Computed values

Compound	Symmetry	Case	Theory	Remark	Result
ZnInAsTe	No. 160	magnesium substituting for indium (Mg_In)	HSE06	-	(-/0) level relative to the valence band maximum 0.04 eV; (-/0) level's depth below the conduction band minimum 0.98 eV
BaNiTe2O8	R-3	spins parallel	HSE06	doubtful	computed electronic band gap 2.4 eV
InAl3P4	P-43m	interstitial P, in the growth that favours it most	r2SCAN with HSE06 band edges	further charges may be stable	midgap formation energy 2.88 eV
HfRhGa	No. 189	-	r2SCAN	-	resistivity–mean free path product along the worst axis 25.6 ×10⁻¹⁶ Ω m²
SrNb3Se6	No. 193	-	r2SCAN+rVV10	-	bulk modulus 58 GPa
Na3Ag3Sb2	R-3m	-	PBEsol	-	bulk modulus 30 GPa
trivanadium tetrasulfide (V3S4)	No. 1	-	r2SCAN	-	bulk modulus 60 GPa
CuGePS	No. 160	germanium vacancy defect (Vac_Ge)	HSE06	-	(-/0) level relative to the valence band maximum 0.05 eV; (-/0) level's depth below the conduction band minimum 0.59 eV; (2-/-) level relative to the valence band maximum 0.19 eV; (2-/-) level's depth below the conduction band minimum 0.45 eV